DFT results

Task: estimate the r²SCAN+rVV10 result for trigonal GaTaW8Se3S15 (P3m1).
Answer: unit cell volume 583.5 Å³ and number of formula units Z 1